First-principles data

formula; method; remark; base-10 logarithm of the doping limit per cm³
WS2 containing 10^18.15 Nb atoms/cm³, grown at 575 °C and anion richness 0.7 (0 = anion-poor, 1 = anion-rich); HSE06 defect energies with mass action; in holes, at the solubility limit; 19.64